r2SCAN+U predicts that Li3MnFe2F12 in P21212 has a calculated E_g of 1.94 eV.